DFT results

Task: estimate the r²SCAN+rVV10 result for Y$_{3}$Ba$_{2}$Te$_{6}$ in C2/m.
Answer: EFG V$_{zz}$ (Ba) -3.91 ×10²¹ V/m², EFG asymmetry parameter η at the Ba site 0.05, magnitude of the Ba quadrupole coupling constant 22.3 MHz and highest ν$_{NQR}$(Ba) 11.1 MHz

Task: estimate the r²SCAN result for ZrPu$_{2}$Li$_{3}$S$_{6}$ in C2/m.
Answer: plasma frequency ω$_{p}$ 0.65 eV, square root of the mean-square Fermi velocity 0.96 ×10⁵ m/s, product of electrical resistivity ρ and carrier mean free path λ 139 ×10⁻¹⁶ Ω m², min. plasma freq. 0.44 eV, largest principal value of ω$_{p}$ 0.74 eV and electrical resistivity times electron mean free path (ρ·λ) for transport along the best axis 110 ×10⁻¹⁶ Ω m²

Task: estimate the HSE06 result for FeCr$_{3}$Mo$_{2}$ in R-3m (uniaxially strained by -3% along [11-20]).
Answer: lowest zone-centre optic mode frequency (negative when imaginary) 94.47 cm^-1

Q: What does r²SCAN-L give for wolframite-type ScNbO4 in P2/c (+1% biaxial strain in the (001) plane)?
A: The average volume per atom is 11.8 Å3/atom.

Task: estimate the PBEsol result for CoFeSrP$_{2}$ in I-4m2.
Answer: calculated bandgap energy 0.00 eV

Q: What does r²SCAN give for Rh$_{8}$Y$_{3}$Ca in R3m?
A: The width of the hyperbolic region is 0.00 eV and the mean ε2 over 800–2500 nm (interband only, no Drude term) is 57.

Q: What does r²SCAN give for Ag2ZnGa2 in Cmc21?
A: The L* value is 88, the redness (a*) is 1, the colour coordinate b* is -1 and the CIELAB chroma is 2.

Q: What does r²SCAN+rVV10 give for the (11-20) surface of TiMo2 in P-3m1?
A: The vacuum work function is 4.56 eV.

Q: What does r²SCAN give for AuMoV in C2/m?
A: The minimum vanadium–molybdenum bond distance d$_{min}$ is 2.64 Å and the smallest gold–gold separation d$_{min}$ is 2.74 Å.

Task: estimate the r²SCAN result for GaNb$_{6}$C$_{4}$ in Cmcm.
Answer: bare Drude plasma energy 3.03 eV, lowest of the three principal unscreened plasma energies 2.63 eV, energy of the lowest-lying plasmon 21.94 eV, solar absorptance of an opaque sample 43 %, visible light transmittance of a 10 nm film 22 % and width of the hyperbolic region 0.00 eV

Task: estimate the r²SCAN result for Lu2AgAl3 in R-3m.
Answer: ρ$_{calc}$ 7.74 g/cm³, formation energy ΔE$_{cp}$ relative to the most competing phases 9 meV per atom, energy of cohesion 4.19 eV atom⁻¹ and total DOS at the Fermi energy 0.52 per eV per atom

Task: estimate the DD-RSH-CAM+SOC result for NaBiZr2O6 in Imm2.
Answer: calculated minimum direct band gap 4.712 eV

Task: estimate the r²SCAN result for Al$_{2}$Pt$_{9}$Co in P4/mmm.
Answer: n(Co 3d) per atom summed over filled states 7.5, DOS-weighted average of E − E$_{F}$ over occupied Co 3d states -3.06 eV, n(Pt 5d) per atom summed over filled states 9.0, DOS-weighted average of E − E$_{F}$ over occupied Pt 5d states -3.65 eV, n(Al 3p) per atom summed over filled states 2.1 and DOS-weighted average of E − E$_{F}$ over occupied Al 3p states -5.11 eV

Task: estimate the r²SCAN+rVV10 result for a cubic GaAs (100)/cubic BeSe (100) stack.
Answer: work of separation 0.684 J/m^2, shortest nearest-neighbour distance across the interface 2.16 Å and interfacial dipole energy -0.539 eV

Q: What does r²SCAN and HSE06 give for Pb4Cu(SO4)2(OH)6 in P-1?
A: The band center of the strongest IR absorption is 3494 cm^-1, the infrared intensity I$_{IR}$ of the strongest IR-active phonon is 2591 km/mol, the sum of IR intensities is 17529 km/mol and the highest LO frequency of the IR-active modes is 3727 cm^-1.

Task: estimate the r²SCAN result for MoW$_{6}$V$_{2}$ in P-3m1.
Answer: EFG V$_{zz}$ (V) -0.56 ×10²¹ V/m², EFG asymmetry parameter η at the V site 0.00, magnitude of the V quadrupole coupling constant 0.707 MHz and highest ν$_{NQR}$(V) 0.152 MHz

Q: What does r²SCAN give for In$_{3}$Nb$_{2}$Ti$_{3}$ in Immm?
A: The minimum titanium–niobium bond distance d$_{min}$ is 2.90 Å, the smallest titanium–titanium separation d$_{min}$ is 2.93 Å and the minimum titanium–indium bond distance d$_{min}$ is 2.94 Å.

Task: estimate the r²SCAN result for PtY$_{2}$Si$_{3}$ in P6/mmm (remark: without LO-TO splitting).
Answer: ω$_{max}$(Γ) 486 cm^-1

Q: What does HSE06 give for HfSc$_{2}$S$_{4}$ in Cmmm?
A: The calculated bandgap energy is 0.00 eV.

Q: What does r²SCAN+U give for Mn2GeO4 in Pbam (at 600 K)?
A: The lattice thermal conductivity along the a axis is 3.8 W m⁻¹ K⁻¹, the κ$_{lat}$ (b axis) is 3.5 W m⁻¹ K⁻¹ and the lattice thermal conductivity κ$_{l}$ in the c direction is 6.1 W m⁻¹ K⁻¹.

Q: What does r²SCAN give for Ni15AlSn4 in P4/mmm?
A: The net spin moment is 0.07 μB/atom.

Task: estimate the HSE06 result for Nb$_{2}$AuAgS$_{4}$ in P-3m1.
Answer: calculated bandgap energy 0.16 eV

Q: What does r²SCAN+rVV10 give for C$_{16}$H$_{16}$O$_{5}$ in P2$_{1}$?
A: The effective mass of electrons is 13.00 mₑ.

Task: estimate the r²SCAN result for Zr$_{6}$BSb$_{2}$ in P-62m (remark: metallic, and in good metals electrons carry most of the heat).
Answer: Pugh ratio (K/G) 1.67, longitudinal wave speed c$_{L}$ 5.63 km/s, transverse speed of sound 3.25 km/s, Debye velocity 3.61 km/s, Debye temperature T$_{D}$ 392 K and minimum lattice thermal conductivity 0.90 W m⁻¹ K⁻¹